We ran r2SCAN+rVV10 on tetragonal Au$_{4}$Sc (space group I4/m, #87) and found that its magnetic moment per formula unit is 0.00 μB.
We ran DFT-r2SCAN on T1-pentamolybdenum trisilicide and found that its magnetic moment per formula unit is 0.00 μB.
When tetragonal CuRbTe (space group P4/nmm, #129) is calculated with r2SCAN+rVV10, the magnetic moment per formula unit is 0.00 μB.
When orthorhombic Bi$_{2}$SiS$_{5}$ (space group Pna2$_{1}$, #33) is calculated with r2SCAN+rVV10, the magnetic moment per formula unit is 0.00 μB.
We ran DFT-r2SCAN on orthorhombic Al$_{7}$Cu$_{2}$Ni$_{3}$PtCo (space group Amm2, #38) (remark: another spin order may be lower) and found that its magnetic moment per formula unit is 0.77 μB.
When Sr4SiSe2 (space group I-42d) is calculated with DFT-r2SCAN, the magnetic moment per formula unit is 0.00 μB.
When tetragonal TlMoOF$_{2}$ (space group P4/mmm, #123) is calculated with DFT-PBEsol (remark: doubtful), the magnetic moment per formula unit is 0.2 μB.
When monoclinic Cr$_{7}$SbO$_{12}$ (space group Cm, #8) is calculated with DFT-r2SCAN (remark: another spin order may be lower), the magnetic moment per formula unit is 20.98 μB.